{"formula": "orthorhombic CaYPdAu", "sg": "Amm2, No. 38", "xc": "DFT-r2SCAN", "reflection dip wavelength λ_dip [nm]": 610, "reflectance at the dip [%]": 47}
{"formula": "Ti3Pd5 on GaAs(110)", "xc": "DFT-r2SCAN", "interface energy [J/m2]": 0.36}